Compound & Space group & Method & Result \\
\hline
La$_3$Ge$_4$Br & P$\bar{4}$m2, No. 115 & r²SCAN+rVV10 & spin polarization of the current (negative for minority spin) 0.0 %; rms electron velocity at the Fermi level 3.65 10⁵ m/s; smallest unscreened plasma frequency for any polarisation direction 0.47 eV; ρλ 69.7 10⁻¹⁶ Ω m²; best-axis ρλ product 47.9 10⁻¹⁶ Ω m²; product of bulk resistivity and mean free path along the least favourable axis 757.8 10⁻¹⁶ Ω m² \\
Y$_5$Ir$_2$ & C2/c, No. 15 & r2SCAN meta-GGA & spin polarization of the current (negative for minority spin) 0.0 %; smallest unscreened plasma frequency for any polarisation direction 1.49 eV; largest principal plasma frequency 2.05 eV; ρλ 32.7 10⁻¹⁶ Ω m²; best-axis ρλ product 25.7 10⁻¹⁶ Ω m²; product of bulk resistivity and mean free path along the least favourable axis 42.0 10⁻¹⁶ Ω m² \\
Nb$_2$CoGa$_8$ & P4/mmm, No. 123 & r2SCAN meta-GGA & spin polarization of the current (negative for minority spin) 0.0 % \\
NaTc$_3$O$_9$ & P$\bar{3}$m1, No. 164 & r2SCAN meta-GGA & spin polarization of the current (negative for minority spin) 0.0 %; smallest unscreened plasma frequency for any polarisation direction 5.09 eV; largest principal plasma frequency 5.42 eV; ρλ 12.3 10⁻¹⁶ Ω m²; best-axis ρλ product 11.8 10⁻¹⁶ Ω m²; product of bulk resistivity and mean free path along the least favourable axis 13.3 10⁻¹⁶ Ω m² \\
Y$_3$MnNi$_8$ & R$\bar{3}$m, No. 166 & r2SCAN meta-GGA & spin polarization of the current (negative for minority spin) 21 % \\
YNbCo$_2$Ge$_2$Si$_2$ & Immm, No. 71 & r2SCAN meta-GGA & spin polarization of the current (negative for minority spin) 0.0 %; smallest unscreened plasma frequency for any polarisation direction 2.26 eV; largest principal plasma frequency 2.95 eV; ρλ 23.3 10⁻¹⁶ Ω m²; best-axis ρλ product 19.1 10⁻¹⁶ Ω m²; product of bulk resistivity and mean free path along the least favourable axis 31.4 10⁻¹⁶ Ω m² \\
Hf$_2$TiSb & I$\bar{4}$, No. 82 & r2SCAN meta-GGA & spin polarization of the current (negative for minority spin) 0.0 %; smallest unscreened plasma frequency for any polarisation direction 1.00 eV; largest principal plasma frequency 1.87 eV; ρλ 46.2 10⁻¹⁶ Ω m²; best-axis ρλ product 27.8 10⁻¹⁶ Ω m²; product of bulk resistivity and mean free path along the least favourable axis 69.2 10⁻¹⁶ Ω m² \\
YZrGe$_2$ & Amm2, No. 38 & GGA-PBE & spin polarization of the current (negative for minority spin) 0.0 % \\
La4Zn3Sb8 & P-42m & r²SCAN+rVV10 & spin polarization of the current (negative for minority spin) 0.0 %; rms electron velocity at the Fermi level 9.35 10⁵ m/s; smallest unscreened plasma frequency for any polarisation direction 1.52 eV; ρλ 27.9 10⁻¹⁶ Ω m²; best-axis ρλ product 19.9 10⁻¹⁶ Ω m²; product of bulk resistivity and mean free path along the least favourable axis 143.5 10⁻¹⁶ Ω m² \\
hafnium molybdenum rhodium germanide HfMoRh2Ge2 & P21/m & r2SCAN meta-GGA & spin polarization of the current (negative for minority spin) 9 %; smallest unscreened plasma frequency for any polarisation direction 2.03 eV; largest principal plasma frequency 2.44 eV; ρλ 25.6 10⁻¹⁶ Ω m²; best-axis ρλ product 22.7 10⁻¹⁶ Ω m²; product of bulk resistivity and mean free path along the least favourable axis 31.6 10⁻¹⁶ Ω m² \\
Fe$_3$Ge & Pm$\bar{3}$m, No. 221 & GGA-PBE & spin polarization of the current (negative for minority spin) -17 %; squared plasma energy (ħω_p)² of the majority spin channel less that of the minority channel -2.3 eV² \\
BaAcTe$_4$ & P4mm, No. 99 & r²SCAN+rVV10 & spin polarization of the current (negative for minority spin) 0.0 %; rms electron velocity at the Fermi level 6.67 10⁵ m/s; smallest unscreened plasma frequency for any polarisation direction 1.29 eV; ρλ 25.2 10⁻¹⁶ Ω m²; best-axis ρλ product 18.2 10⁻¹⁶ Ω m²; product of bulk resistivity and mean free path along the least favourable axis 105.8 10⁻¹⁶ Ω m² \\